We ran HSE on NaBaBiF<sub>6</sub> (space group P3) and found that its cell volume is 140.3 Å³, its number of atoms in the cell is 9 and its volume per atom is 15.59 Å³.
We ran r²SCAN on Hf<sub>9</sub>Ta<sub>2</sub>NbO<sub>3</sub> (space group P-3m1) and found that its unit-cell volume is 260.4 Å³, its number of formula units Z is 1 and its volume per atom is 17.36 Å³.
We ran r2SCAN+rVV10 on RbMoF<sub>6</sub> (space group R-3) and found that its cell volume (hexagonal axes, Z = 3) is 363.6 Å³.
When CoIr<sub>3</sub>Ni<sub>2</sub>Si<sub>3</sub> (space group I-4m2) is calculated with GGA-PBEsol, the unit-cell volume is 248.0 Å³, the number of atoms in the cell is 18 and the volume per atom is 13.78 Å³.
When Rb2(AsF6)Br (space group C2/m) is calculated with r²SCAN, the cell volume V (Z = 2) is 416.2 Å³.
We ran DFT-LDA on LiZrRhSn (space group F-43m) and found that its volume of the conventional unit cell (16 atoms) is 256.9 Å³.
When CGe<sub>2</sub>Si<sub>5</sub> (space group Pmm2) is calculated with r²SCAN, the cell volume (8 atoms) is 142.9 Å³.
When Sm<sub>4</sub>Ni<sub>3</sub>Rh (space group Pmm2) is calculated with r²SCAN, the conventional cell volume is 169.1 Å³, the number of atoms in the cell is 8 and the volume per atom is 21.14 Å³.
When NaSnF<sub>2</sub>Br (space group P2<sub>1</sub>/m) is calculated with GGA-PBEsol, the volume of the conventional unit cell (10 atoms) is 204.4 Å³ and the volume per atom is 20.44 Å³.
We ran r²SCAN on LiPrCo26Ni14Al4B12 (space group R3m) and found that its unit cell volume (hexagonal axes, Z = 3) is 1731 Å³.
We ran r²SCAN on rutile TiO<sub>2</sub> and found that its volume of the conventional unit cell is 62.41 Å³ and its number of atoms in the cell is 6.
When Fe<sub>2</sub>CoPt (space group Fm-3m) is calculated with r²SCAN, the cell volume V is 207.7 Å³ and the number of atoms in the cell is 16.
When YScGe<sub>2</sub> (space group Amm2) is calculated with GGA-PBEsol, the cell volume is 163.1 Å³, the number of atoms in the cell is 8 and the volume per atom is 20.39 Å³.
We ran SevenNet-0 (machine-learned potential) on orthorhombic LaTaO<sub>4</sub> and found that its unit cell volume (Z = 4) is 337.8 Å³.
When Ga<sub>2</sub>AlAs<sub>3</sub> (space group Imm2) is calculated with GFN1-xTB (tight binding), the conventional cell volume (Z = 2) is 278.3 Å³.
When SrGa<sub>2</sub>B<sub>2</sub>O<sub>7</sub> (space group Cmcm) is calculated with r²SCAN, the cell volume V is 559.7 Å³ and the number of formula units Z is 4.